crystal & symmetry & theory & vibrational entropy (50 K) [J/(mol K)] & vibrational entropy (100 K) [J/(mol K)] & vibrational entropy (200 K) [J/(mol K)] & vibrational entropy (298 K) [J/(mol K)] & vibrational entropy (600 K) [J/(mol K)] & vibrational entropy (1000 K) [J/(mol K)] \\
\hline
monazite PrPO₄ & - & r2SCAN & 6.6 & 27.0 & 69.6 & 105.6 & 187.2 & 256.8 \\
Ni₃B₇O₁₃I & F-43c & r²SCAN+U & 24 & 72 & 182 & 293 & 581 & 847 \\
TlDyS2 & R-3m & r²SCAN+rVV10 & 31.6 & 68.8 & 124.0 & 160.8 & 228.4 & 279.2 \\